We ran r2SCANh on ZnInAsTe [R3m] and found that its cell volume V (hexagonal axes) is 341.2 Å³ and its number of formula units Z is 3.